Computed values

r2SCAN+rVV10 with HSE06 band edges predicts that a N-for-Ge substitution in Ga$_4$GeSb$_2$Te [I-42m] (in the growth that favours it most) has a formation energy for E$_F$ in the middle of the band gap of 2.60 eV. r2SCAN+SOC predicts that PdSO3 [P21/m] (remark: The undoped crystal's own electrons and holes change the coefficient by 10 μV/K or more up to 10¹⁹ per cm³ at 900 K, and the second set's often at heavier doping and lower temperature too. Those values hang on the gap, and on giving electrons and holes the same relaxation time. r2SCAN usually makes a gap too narrow. HSE06 gives these bands a gap of 2.38 eV) has a Seebeck coefficient S (undoped, DOS scattering, 600 K) of -884 μV K⁻¹ and a Seebeck coefficient S (undoped, DOS scattering, 900 K) of -622 μV K⁻¹. r²SCAN gives CoTa$_4$C$_2$ [P6$_3$/mmc] a bulk modulus K of 242 GPa. GGA-PBEsol predicts that AlRh [I41/amd] has a product of resistivity and electron mean free path in the ab plane of 7.671 10⁻¹⁶ Ω m² and a ρ × λ parallel to the c axis of 7.833 10⁻¹⁶ Ω m². r²SCAN gives Ir$_7$Ca$_4$Sb$_6$ [Im-3m] a dimensionless electron–phonon coupling (EPC) strength λ of 0.39, a Σλ_ν/λ for the three lowest phonon branches (ν = 1–3) of 8 %, a superconducting critical temperature T$_c$ of 0.21 K, a superconducting critical temperature T$_c$ (anisotropic calculation) of 0.29 K, a Tc (McMillan) of 0.24 K and a T$_c$^AD of 0.24 K. r²SCAN gives ZnCu$_6$Mg$_5$ [Immm] an E$_{form}$ of -0.07 eV per atom. r2SCAN+U+rVV10 predicts that VInKCl$_6$ [P-31c] has a distance to the convex hull of 0.0 meV per atom and a mass density of 2.81 g/cm³. r²SCAN gives YFe2C2 [Fddd] a G of 80.1 GPa, an elastic modulus (E) of 216 GPa, a Poisson's ratio (μ) of 0.35, a mass density of 6.75 g/cm³, an incompressibility K of 236 GPa and a universal elastic anisotropy index of 0.93. r²SCAN gives SrHAsO$_4$·H$_2$O [Pbca] an elastic tensor component C$_{44}$ of 33.0 GPa, an elastic tensor component C$_{55}$ of 16.2 GPa and an elastic tensor component C$_{66}$ of 28.2 GPa. SCAN gives Rh$_3$Ce [Pm-3m] an E$_{form}$ of -0.66 eV per atom. MS2 gives body-centered cubic Mo an elastic modulus C$_{33}$ of 501 GPa, an elastic modulus C$_{44}$ of 112 GPa and an elastic modulus C$_{66}$ of 112 GPa. In the lab, Mo (Im-3m) shows a C44 of 109 GPa (bcc, single crystal). r²SCAN predicts that Fe$_6$V$_5$Ti [Cmmm] has an avg. Bader charge (Ti) of 1.23 e, an avg. Bader charge (V) of 0.79 e and an avg. Bader charge (Fe) of -0.86 e. r²SCAN predicts that SnMnCu$_2$O$_4$ [P2/m] has a net magnetization of 0.00 μ_B/atom. rev-vdW-DF2 predicts that TeSe$_2$ [R-3m] (+0.5% uniaxial strain along [1-100]) has a lowest ω$_{opt}$(Γ) (< 0 if imaginary) of 88.86 cm^-1. r²SCAN gives TaWMn4 [F-43m] a 450 nm reflectance of 57 %, a 550 nm reflectance of 61 %, a 633 nm reflectance of 62 % and a 650 nm reflectance of 62 %. GGA-PBEsol gives LiCd2AlO4 [I-42m] a bulk modulus K of 92 GPa. r²SCAN gives BiY$_3$O$_7$ [Cmcm] an electron occupation of the 4d subshell per yttrium atom of 1.1, an yttrium 4d band centre (filled states only, valence band top at zero) of -2.43 eV, an electron occupation of the 6s subshell per bismuth atom of 0.9, a bismuth 6s band centre (filled states only, valence band top at zero) of -9.05 eV, an electron occupation of the 6p subshell per bismuth atom of 1.1 and a bismuth 6p band centre (filled states only, valence band top at zero) of -4.48 eV. r²SCAN gives CuCa$_2$N$_2$ [I4/mmm] a saturation magnetic polarisation J$_s$ of 0.15 T and a spin polarization of the density of states at the Fermi level of -80 %. r2SCAN and r2SCAN+rVV10 gives AgLaTeSe [P2$_1$/c] an optical dielectric constant of 10.4, a vibrational part of the static dielectric constant of 11.4, a RI of 3.23, a birefringence of 0.223, a reflectance R (hν < E$_g$) of 0.277 and a high-frequency polarizability α$_∞$ of 19.2 Å³ per formula unit. r2SCAN+rVV10 predicts that GaAuLa$_2$Se$_5$ [Cmc2$_1$] has a spontaneous polarization of 20.4 μC cm⁻², an upper-bound estimate of the polarization reversal barrier E$_b$ of 39.3 meV per atom, an upper limit on the depth of the polar energy well of 39.3 meV per atom, an upper limit of the intrinsic coercive field of 17.6 MV/cm and an excess energy of the non-polar reference phase over the polar crystal of 39.3 meV per atom. an estimate of Ce³⁺'s light (r2SCAN+U ΔSCF and a learned potential's force constants) gives GdNaO$_2$ [I4$_1$/amd] an estimated Stokes shift of the Ce³⁺ emission of 0.39 eV and an estimated spectral width of each of the two luminescence bands of trivalent cerium at 300 K of 265 meV. r2SCAN+rVV10 predicts that AuAgSe [P2$_1$] (at 300 K) has a lattice contribution to the thermal conductivity of 0.70 W/mK, a lattice thermal conductivity κ$_{pure}$ of isotopically pure material of 0.70 W/mK, a lattice thermal conductivity κ$_L$ for 100 nm grains of 0.62 W/mK, a thermal diffusivity of the lattice of 0.39 mm²/s, an isochoric heat capacity per unit volume of 1.78 MJ/(m³ K) and a heat-capacity-weighted anharmonic phonon linewidth as a percentage of frequency of 6.8. r²SCAN predicts that La3RhSn3 [C2/m] has a mean atoms-in-molecules (AIM) basin volume for La of 25.4 Å3, a mean atoms-in-molecules (AIM) basin volume for Rh of 25.6 Å3 and a mean atoms-in-molecules (AIM) basin volume for Sn of 33.0 Å3. vdW-DF predicts that Rh$_3$ScZr$_2$ [Immm] has a calculated band gap E$_g$ of 0.00 eV.